Calculations on TlRhSnBr<sub>6</sub> in R3 (start: r²SCAN) with G0W0@r²SCAN yield a least direct gap by G0W0 from r2SCAN of 2.75 eV and an excess of the least direct gap over the band gap by G0W0 from r2SCAN of 0.13 eV. Calculations on Ca<sub>3</sub>Mg<sub>2</sub>P<sub>8</sub> in C2/m with G0W0@r²SCAN yield a least direct gap by G0W0 from r2SCAN of 1.89 eV and an excess of the least direct gap over the band gap by G0W0 from r2SCAN of 0.03 eV.